Compound	Space group	Method	Result
Pd2PtBi4	C2/m	r²SCAN+rVV10	hyperbolic window width 0.00 eV; average interband contribution to Im(ε) in the 800–2500 nm range 56
rhombohedral Al3 Mg2 Mn1 S8	R-3m	DFT-r2SCAN	Mg phonon band center 268 cm-1; Mn phonon band center 192 cm-1; Al phonon band center 268 cm-1; S phonon band center 250 cm-1